First-principles data

## C16H20N2O (No. 5)
r2SCAN+rVV10 results
unit cell volume (Z = 4): 1393 Å³

## Ca5MgSTe5 (No. 8)
r²SCAN results
unit cell volume: 722.6 Å³
number of atoms in the cell: 24

## GaSiO3 (C2/c)
r²SCAN results
unit cell volume: 602.0 Å³
number of formula units Z: 8
volume per atom: 15.05 Å³

## Al10F36MgNiTl2 (No. 2)
r²SCAN results
unit cell volume: 612.5 Å³
number of atoms in the cell: 50

## AgCaSn (No. 187)
r²SCAN results
unit cell volume: 221.0 Å³
number of formula units Z: 3

## O3V2 (No. 12)
r²SCAN results
unit cell volume: 191.2 Å³
number of atoms in the cell: 20
volume per atom: 9.560 Å³

## PtSi (P4/nmm)
PBEsol results
unit cell volume: 57.33 Å³
number of formula units Z: 2

## CNNbZr (No. 160)
PBEsol results
unit cell volume (hexagonal axes): 137.7 Å³
number of formula units Z: 3
volume per atom: 11.47 Å³

## Mg2ZrO3 (P63/mmc)
r²SCAN results
unit cell volume: 126.7 Å³
number of atoms in the cell: 12

## chalcopyrite As2SnZn (No. 122)
revPBE results
unit cell volume (Z = 4): 444.6 Å³
volume per atom: 27.79 Å³

## HgSTe2Zn2 (No. 36)
r2SCAN+rVV10 results
unit cell volume: 646.3 Å³
number of formula units Z: 4
volume per atom: 26.93 Å³

## MgAg2GeTe4 (I-42m)
TM results
unit cell volume: 497.3 Å³
number of atoms in the cell: 16

## TiPtSi (Pnma)
PBE results
unit cell volume (12 atoms): 179.8 Å³
volume per atom: 14.98 Å³

## In2B2PSb3 (P3m1)
optB88-vdW results
unit cell volume (8 atoms): 194.4 Å³
volume per atom: 24.30 Å³

## AuTaZr (No. 129)
r²SCAN results
unit cell volume: 115.2 Å³
number of formula units Z: 2

## B2 PtSc (No. 221)
PET-OMAD-S (machine-learned potential) results
unit cell volume: 34.60 Å³
number of formula units Z: 1

## BaIn2Si2 (No. 63)
r²SCAN results
unit cell volume: 547.2 Å³
number of formula units Z: 4

## Na2SrSnTe4 (I-42m)
r²SCAN results
unit cell volume: 523.2 Å³
number of formula units Z: 2

## AlB2Fe2 (No. 65)
SevenNet-l3i5 (machine-learned potential) results
unit cell volume (Z = 2): 92.45 Å³
volume per atom: 9.245 Å³

## HfTa4Zr (No. 216)
HSE06 results
unit cell volume: 481.3 Å³
number of formula units Z: 4
volume per atom: 20.06 Å³

## BaCdHP (No. 186)
PET-OMat-S+D3(BJ) (machine-learned potential) results
unit cell volume (8 atoms): 181.7 Å³

## Ag2InS3 (No. 43)
r²SCAN results
unit cell volume: 2295 Å³
number of atoms in the cell: 96
volume per atom: 23.91 Å³

## CaClI (No. 12)
PBEsol+D3(BJ) results
unit cell volume: 373.5 Å³
number of formula units Z: 4
volume per atom: 31.12 Å³

## MgSc2C2 (P-6m2)
LDA results
unit cell volume: 74.27 Å³
number of atoms in the cell: 5